r2SCAN predicts that LaCdGa (No. 194) has a V/N of 26 Å³ per atom.

r2SCAN+D3(BJ) gives ordered Mo0.25W0.75Te2 (No. 6) a V/N of 26 Å³ per atom.

r2SCAN+rVV10 predicts that Mg5Te4S (R3m) has a V/N of 31 Å³ per atom.

r2SCAN-L predicts that RbHS (rubidium hydrogen sulfide) (No. 63) has a V/N of 25 Å³ per atom.